DFT results

| Formula | Method | Remark | Allen-Feldman thermal conductivity at 300 K [W/(m K)] | Thermal diffusivity at 300 K [mm²/s] |
|---|---|---|---|---|
| amorphous Ta57Zr43 oxide | r²SCAN+rVV10 | a learned potential made the glass; this method failed its lab check; its conductivities tend to be low | 0.834 | 0.350 |